Computed values

Within r2SCAN, fluorite-type PtSn2 is found to have a unit cell volume of 273.0 Å³, a number of formula units Z of 4 and a volume per atom of 22.75 Å³.

Ti2TaAl9 (I4/mmm) was studied in r2SCAN, where its unit cell volume equals 376.6 Å³ and its number of formula units Z equals 2.

Within r2SCAN, PdIn2 (Fm-3m) is found to have a unit cell volume (Z = 4) of 261.4 Å³.

Gd3Cu2CmO8 (P4mm) was studied in r2SCAN, where its volume of the unit cell equals 180.5 Å³, its number of atoms in the cell equals 14 and its volume per atom equals 12.89 Å³.